With HISS, we obtain for HfTiCu (P4/mmm, no. 123) a computed bandgap energy of 0.00 eV.
With HSE06, we obtain for BeHg4Se5 (I-4) (+2% biaxial strain in the (001) plane, other dimensions held) a computed bandgap energy of 0.49 eV.
Calculations on Sc2In3PuTe6 (C2/m) with HSE06 yield a computed bandgap energy of 0.32 eV.
With HSE12s, we obtain for Ti₅Al (P-62m, no. 189) a computed bandgap energy of 0.00 eV.
Calculations on 10H-ZnS (P63mc) with GW (G0W0 from r²SCAN) yield a computed bandgap energy of 3.68 eV. As measured, ZnS (phase not stated) has a band gap of 3.6 eV (bulk).
Calculations on CaTaO₂N (Pmc2₁, no. 26) (based on the r2SCAN crystal structure) with LC-ωPBE yield a computed bandgap energy of 7.62 eV. In the lab, CaTaO2N (Pnma) shows an optical gap of 2.4 eV (powder, diffuse reflectance onset).
With r2SCAN, we obtain for Na₂Cu₂NpS₄ (C2/m, no. 12) a computed bandgap energy of 0.47 eV.
Calculations on LaIrGeO (P4/nmm, no. 129) with r2SCAN yield a computed bandgap energy of 0.00 eV.
With PBEsol+D3, we obtain for Ag₃AlS₄ (Fmm2, no. 42) a computed bandgap energy of 0.00 eV.
With vdW-DF-cx, we obtain for Y4CdAuZn2 (Pmm2) (+2.25% biaxial strain in the (100) plane) a computed bandgap energy of 0.00 eV.
Calculations on Au₂InBi (R-3m, no. 166) with HSE06 yield a computed bandgap energy of 0.00 eV.
With r²SCAN+rVV10, we obtain for the (001) surface of TaNi6Cu5 (P2/m) (12.2 Å film) a computed bandgap energy of 0.00 eV.
Calculations on YPdSi (P6₃/mmc, no. 194) with r2SCAN (remark: doubtful: it relaxed to a cell whose proportions differ from the given one's by over 8%) yield a computed bandgap energy of 0.00 eV.
With r2SCAN, we obtain for CuAl3 (P42/n) a computed bandgap energy of 0.00 eV.
Calculations on Pb₂CdSnTe₄ (P4/mmm, no. 123) (P4mm chemical order, 57% hetero-pairs) with LDA yield a computed bandgap energy of 0.00 eV.
With HSE06, we obtain for In₂NbBr₄Cl₂ (C2/m, no. 12) a computed bandgap energy of 1.23 eV.
Calculations on TiFeSe₂F₂ (Pm, no. 6) with HSE06 (remark: doubtful) yield a computed bandgap energy of 0.71 eV.
Calculations on C₁₂H₁₅Cl₂O₄P (P2₁, no. 4) with HSE06 yield a computed bandgap energy of 5.14 eV.
Calculations on HfPdCu (I4mm) with HISS yield a computed bandgap energy of 0.00 eV.
Calculations on KRaUO₄ (I4mm, no. 107) with HSE06 yield a computed bandgap energy of 3.69 eV.
With HSE06, we obtain for Ag₂RuO₂F₄ (C2/m, no. 12) a computed bandgap energy of 1.97 eV.
Calculations on SrReN₃ (P2₁/c, no. 14) with G0W0 with spin-orbit coupling yield a computed bandgap energy of 2.64 eV.
Calculations on Li₂CuMgF₆ (P1, no. 1) with r2SCAN yield a computed bandgap energy of 1.40 eV.
Calculations on MgV₃O(PO₄)₃ (P2₁/m, no. 11) with HSE06 yield a computed bandgap energy of 2.47 eV.